{"formula": "Na2AuCoO4", "sg": "Pm", "case": "at 6 GPa", "xc": "DFT (PBEsol)", "maximum first-shell bond length around gold [Å]": 1.975, "relative volume change [%]": -12.63}